Mn2HfWO8 (Cmmm) was studied in DFT-PBEsol (remark: not the ground state), where its volume of the unit cell (24 atoms) equals 270.4 Å³ and its volume per atom equals 11.26 Å³. Within DFT (LDA), ZnSnS2 (No. 99) is found to have a conventional cell volume of 82.83 Å³, a number of formula units Z of 1 and a volume per atom of 20.71 Å³. Within DFT (r2SCAN), CsRbCeF6 (No. 163) is found to have a unit cell volume of 443.9 Å³ and a number of formula units Z of 2. InPd2SnBi (No. 12) was studied in PET-OMat-S (machine-learned potential), where its unit cell volume (20 atoms) equals 463.7 Å³.